First-principles data

r²SCAN+rVV10 run on C17H9Cl2NO3Pb in P-1 finished: elastic constant (C24) = 5.0 GPa, elastic constant (C25) = -4.9 GPa, elastic constant (C26) = -2.8 GPa, elastic constant (C34) = 6.1 GPa, elastic constant (C35) = -7.5 GPa, elastic constant (C36) = -5.0 GPa
r2SCAN run on NaSrP3O9 in #2 finished: elastic constant (C44) = 22.2 GPa, elastic constant (C55) = 30.9 GPa, elastic constant (C66) = 25.9 GPa, elastic constant (C14) = 5.3 GPa, elastic constant (C15) = 0.3 GPa, elastic constant (C16) = -22.9 GPa
r2SCAN run on Fe2Pd6B in Fm-3m finished: elastic constant (C11) = 248 GPa, elastic constant (C12) = 143 GPa, elastic constant (C44) = 60.5 GPa
r²SCAN+rVV10 run on Ca3Y3MgTe8 in #166 finished: elastic constant (C11) = 83.4 GPa, elastic constant (C12) = 24.7 GPa, elastic constant (C13) = 31.8 GPa, elastic constant (C33) = 68.8 GPa, elastic constant (C44) = 36.8 GPa, elastic constant (C14) = -13.1 GPa
r2SCAN run on Mg2Pd4Al3 in #12 finished: elastic constant (C44) = 42.6 GPa, elastic constant (C55) = 31.7 GPa, elastic constant (C66) = 50.2 GPa, elastic constant (C15) = 0.6 GPa, elastic constant (C25) = 26.1 GPa, elastic constant (C35) = 12.2 GPa
r2SCAN run on LaFeRu in Imma finished: elastic constant (C11) = 147 GPa, elastic constant (C12) = 80.3 GPa, elastic constant (C13) = 115 GPa, elastic constant (C22) = 173 GPa, elastic constant (C23) = 88.7 GPa, elastic constant (C33) = 138 GPa
r²SCAN+rVV10 run on BaCoP in #129 finished: elastic constant (C11) = 112 GPa, elastic constant (C12) = -1.1 GPa, elastic constant (C13) = 16.4 GPa, elastic constant (C33) = 42.9 GPa, elastic constant (C44) = 4.6 GPa, elastic constant (C66) = 47.6 GPa
r2SCAN run on Pb4O(PO4)2 in #14 finished: elastic constant (C44) = 21.0 GPa, elastic constant (C55) = 12.9 GPa, elastic constant (C66) = 28.8 GPa, elastic constant (C15) = -0.8 GPa, elastic constant (C25) = 1.0 GPa, elastic constant (C35) = 2.0 GPa
r2SCAN run on Zr2Ti in Cmcm finished: elastic constant (C44) = 43.3 GPa, elastic constant (C55) = 40.9 GPa, elastic constant (C66) = 44.3 GPa
r2SCAN run on Mn2Te3 in #11 finished: elastic constant (C46) = 2.6 GPa
r²SCAN+rVV10 run on Ba6RhO2 in #12 finished: elastic constant (C46) = 1.7 GPa
r²SCAN+rVV10 and r²SCAN run on copper aluminum ditelluride in #6 finished: elastic constant (C46) = -1.4 GPa